DFT results

| formula | symmetry | functional | result |
|---|---|---|---|
| CsRbLi2SiO4 | P-1 | PBEsol | unit-cell volume 264.9 Å³; number of atoms in the cell 18 |
| BiSb | Pnma | r2SCAN+D4 | unit cell volume (16 atoms) 529.8 Å³ |
| Cd3HgSTe3 | R3m | r2SCAN | unit cell volume (hexagonal axes) 783.5 Å³; number of formula units Z 3; volume per atom 32.65 Å³ |
| ScAlN2 | P4/mmm | PBE | unit-cell volume 40.82 Å³; number of formula units Z 1; volume per atom 10.20 Å³ |